Computed values

BeSnPAs (space group Cc) by PET-OMat-S (machine-learned potential) => unit cell volume 342.1 Å³, number of atoms in the cell 16
SrSn2 (space group P6/mmm) by PBEsol+D3(BJ) => unit cell volume (3 atoms) 89.53 Å³
Hf3S4Se2 (space group Cm) by r2SCAN+rVV10+SOC => unit cell volume (18 atoms) 420.3 Å³
SnGe5Si2 (space group I-4) by GFN1-xTB (tight binding) => unit cell volume (16 atoms) 390.4 Å³